DFT results

compound; method; unit cell volume (Z = 2) [Å³]
wurtzite MgO; rVV10; 48.48